Computed values

orthorhombic Ba2MgIr4Si4 in No. 63 | r2SCAN | DOS at the Fermi level (SOC included): 0.46 per eV per atom
cubic HfNiPtGa in No. 216 | r2SCAN | hafnium 5d density of states at the Fermi energy per eV per hafnium atom: 0.64 | nickel 3d density of states at the Fermi energy per eV per nickel atom: 0.79 | platinum 5d density of states at the Fermi energy per eV per platinum atom: 0.31 | gallium 4s density of states at the Fermi energy per eV per gallium atom: 0.037 | gallium 4p density of states at the Fermi energy per eV per gallium atom: 0.33
TiNb4TaC6 in P1, neutral C vacancy (next to 5 Nb and 1 Ti), 36-atom cell | PBEsol (remark: doubtful: it relaxed to a cell whose proportions differ from the given one's by over 8%) | average DOS within approximately ±0.4 eV of the Fermi level: 0.336 states/eV per atom
ZrO2 in P42/nmc, electrons | r²SCAN with spin–orbit coupling | highest power factor normalised by the relaxation time at room temperature: 4.5 ×10¹⁰ W/(m K² s) | highest power factor normalised by the relaxation time at 600 K: 22 ×10¹⁰ W/(m K² s) | highest power factor normalised by the relaxation time at 900 K: 45 ×10¹⁰ W/(m K² s)
W(110) on Si2N2O(010) (sinoite structure) | r²SCAN+rVV10 with HSE06 band edges | Schottky barrier height for electrons: 3.89 eV
orthorhombic PuCl4 in No. 65 | r²SCAN+rVV10 shifted to the HSE06 gap | calculated absorption threshold measured from the band-gap energy: 0.25 eV | direct absorption onset at α = 10 μm⁻¹: 2.80 eV | absorption coefficient at 589 nm from direct transitions: 0.00 per μm | theoretical maximum power conversion efficiency of a 0.5 μm thick solar cell from direct absorption: 8.0 %
K2Ca2(SO4)3 in P212121 | r2SCAN | avg. Bader vol. (K): 19.9 Å³ | avg. Bader vol. (Ca): 12.1 Å³ | avg. Bader vol. (S): 3.5 Å³ | avg. Bader vol. (O): 16.5 Å³
orthorhombic Cs2CoO3(0 0 1) slab in No. 64, terminated by half a plane of O, with Co beneath | r²SCAN+U | calculated surface bandgap Eg: 1.27 eV
rhombohedral Sr4Ag2Zn in No. 166 | r2SCAN | absorptive part of the interband relative permittivity at 3 eV: 5.2 | absorptive part of the interband relative permittivity at 5 eV: 2.9
tetragonal Cs2TlIBr2 in No. 139 | r²SCAN+rVV10 | minimum Tl–Br interatomic distance: 3.40 Å | minimum Tl–I interatomic distance: 3.55 Å | minimum Cs–Br interatomic distance: 3.57 Å
spinel CdIn2Se4 | r²SCAN+rVV10 | K/G: 3.40 | speed of sound (longitudinal): 3.86 km/s | sound velocity vT (shear mode): 1.77 km/s | Debye-averaged speed of sound: 2.00 km/s | Debye temperature: 200 K | minimum lattice thermal conductivity: 0.47 W m⁻¹ K⁻¹
orthorhombic Y2B3C2 in No. 65 | r2SCAN | free-carrier plasma energy without interband screening: 4.73 eV | lowest unscreened intraband plasma energy over electric-field directions: 4.11 eV | first (lowest) plasmon energy: 15.84 eV | total solar absorptance of an opaque surface: 53 % | luminous transmittance of a 10 nm thick film: 51 % | hyperbolic bandwidth: 0.00 eV
cubic RhPSe in No. 198, missing Rh atom | r²SCAN with HSE06 band edges (remark: further charges may be stable) | ZPL position for hole capture by a center of charge -1: 0.98 eV | lattice relaxation energy for hole capture by the -1 charge state: 0.13 eV | ⟨ħω⟩ (h⁺ capture, initial q = -1): 30 meV | lower bound on the Huang–Rhys factor S for hole capture in charge state -1: 4.2 | classical nonradiative hole-trapping barrier (defect charge -1 before capture): 1.40 eV | vertical emission energy for radiative hole capture by the -1 state: 0.85 eV
trigonal RbScVBr6 in No. 163 | r²SCAN+U+rVV10 | minimum Sc–Br interatomic distance: 2.65 Å | minimum V–Br interatomic distance: 2.65 Å | minimum Rb–Br interatomic distance: 3.37 Å
orthorhombic Ba2YScTe5 in No. 36 | r²SCAN with spin–orbit coupling | spin splitting of the valence band: 0.00 meV | valence-band spin-splitting constant: 0.13 eV Å | spin-orbit-induced spin splitting in the conduction band: 0.00 meV
monoclinic NaYMnWO6 in No. 4, start: r²SCAN | spin-polarised G0W0 from r²SCAN (with r²SCAN+U's spin-orbit coupling added) | G0W0 quasiparticle band gap including spin-orbit coupling (r2SCAN starting point): 3.14 eV | CBM exchange splitting Δex (G₀W₀/r²SCAN + SOC): 0.00 eV | E(lowest empty d) − E_CBM (G₀W₀/r²SCAN + SOC): 0.00 eV
monoclinic BiSbSTe2 in No. 8, uniaxially strained by -1% along [010] | rVV10 | lowest Γ-point phonon frequency excluding acoustic modes (imaginary reported as negative): 23.73 cm^-1
monoclinic Ni(SCN)2 in No. 12, calculated at 300 K | r²SCAN+rVV10 | lattice thermal conductivity along the c axis within a single 100 nm grain: 1.5 W m⁻¹ K⁻¹
cubic V3Sn(1 1 0) slab in No. 223, terminated by half a plane of V, with V beneath | r2SCAN | workfunction: 4.07 eV
SrMg3TiN4 in I41/a, Li on Mg's site, site 16f at 0.02 0.41 0.56 | r²SCAN with HSE06 band edges (remark: further charges may be stable) | no. of unpaired e⁻ (charge 0): 1 | no. of unpaired e⁻ (charge -1): 0.00
orthorhombic Al4CO4 in No. 36, H interstitial, under the most favorable growth conditions for the defect | r²SCAN with HSE06 band edges | formation energy in the +1 charge state with the Fermi level at the valence band maximum: -1.44 eV | formation energy in the 0 charge state with the Fermi level at the valence band maximum: 2.78 eV | formation energy in the -1 charge state with the Fermi level at the valence band maximum: 5.72 eV
MgHf2Ru5B2 in P4/mbm | r2SCAN | electronic DOS at the Fermi energy: 0.79 per eV per atom
monoclinic InSnF7 in No. 14 | r²SCAN with spin–orbit coupling | spin splitting of the valence band: 0.00 meV | valence-band spin-splitting constant: 0.00 eV Å | spin-orbit-induced spin splitting in the conduction band: 0.00 meV | spin-splitting strength α in the conduction band: 0.00 eV Å
rhombohedral SnGe12Si in No. 160, neutral missing Ge atom (site 9 of 12), 42-atom supercell, elemental reference states | LDA (remark: doubtful: it includes the strain energy of another functional's geometry) | formation energy: 2.66 eV
Ni3TeO6 in R3 | r²SCAN+U shifted to the HSE06 gap | direct absorption onset at α = 1 μm⁻¹: 4.06 eV | calculated absorption threshold measured from the band-gap energy: 0.69 eV | direct absorption onset at α = 10 μm⁻¹: 4.60 eV | absorption coefficient at 589 nm from direct transitions: 0.00 per μm | theoretical maximum power conversion efficiency of a 0.5 μm thick solar cell from direct absorption: 0.3 %
orthorhombic Y2ScSbO7 in No. 74, Mössbauer signal from 121Sb nuclei | r2SCAN | antimony isomer shift referenced to InSb: 8.25 mm/s | quadrupole coupling eQV_zz at the Sb site: -5.25 mm/s | antimony electric field gradient (Vzz): 12.0 ×10²¹ V/m² | ηQ(Sb): 0.37
tetragonal ordered BaPt2In0.5Ga1.5 in No. 115 | r2SCAN | λ_dip (reflectance): 440 nm | reflectance R(λ_dip): 38 %
orthorhombic MnCo2Zn in No. 44 | r2SCAN | magnitude of the Zn quadrupole coupling constant: 8.69 MHz | highest zero-field quadrupole resonance frequency of the Zn nuclei: 2.58 MHz
trigonal ZnSe in No. 156, +3% (0001) biaxial strain | r2SCAN | strain along the (0001) plane normal: -1.730 %
trigonal ordered Sr0.5Ca0.5AgP in No. 164 | r2SCAN | strontium electric field gradient (Vzz): -0.63 ×10²¹ V/m² | ηQ(Sr): 0.00 | magnitude of the Sr quadrupole coupling constant: 4.65 MHz | highest zero-field quadrupole resonance frequency of the Sr nuclei: 0.776 MHz | calcium electric field gradient (Vzz): 0.129 ×10²¹ V/m² | ηQ(Ca): 0.00
orthorhombic LaWO4 in No. 65, constrained to the ScWO4 lattice | PBEsol | lowest Γ-point phonon frequency excluding acoustic modes (imaginary reported as negative): -279.1 cm^-1
CoCuAl in P21/m, (100) surface, 11.5 Å film | r2SCAN (remark: doubtful: the cells may be in different spin or electronic states, so their differences needn't come from the stated change) | workfunction: 4.36 eV